Simulation summary

Compound	Symmetry	Functional	Volume of the conventional unit cell (hexagonal axes) [Å³]	Number of formula units Z
SbAlO3	R3m	HSE06	170.3	3